Computed values

| Crystal | Symmetry | Method | Result |
|---|---|---|---|
| V | Im-3m | OFR2 | cell volume 26.24 Å³; number of atoms in the cell 2 |
| BiSbGeO₅ | Cm | r²SCAN | cell volume 465.9 Å³; number of formula units Z 4; volume per atom 14.56 Å³ |